With HSE06+D3, we obtain for ZrMo2O8 in P-3m1 a calculated band gap of 4.74 eV. Calculations on Sr₂ZnSbBi in Cmc2₁, no. 36 with PBEsol+D3 (remark: doubtful: a reported test of magnetic order or of stability may not show what is said of it) yield a calculated band gap of 0.17 eV. With DFT-HSE06, we obtain for a random alloy of YV0.5Al0.5O3 in Pnma a calculated band gap of 2.65 eV. With DFT-r2SCAN, we obtain for a (001)-oriented surface of In₂SnO₅ in Cmcm, no. 63 (15.7 Å film) a calculated band gap of 1.86 eV. Calculations on CaCr(PO₄)₂ in C2/m, no. 12 with DFT-HSE06 yield a calculated band gap of 1.74 eV. With DFT-HSE06, we obtain for PdPtAu₂ in R3m, no. 160 a calculated band gap of 0.00 eV. Calculations on Cd₃PbSe₂Te₂ in Fmm2, no. 42 with v2-sregTM yield a calculated band gap of 1.27 eV. Calculations on Mo₂O₂ICl₇ in P1, no. 1 (at 0.5 GPa) with r²SCAN+rVV10 yield a calculated band gap of 0.75 eV.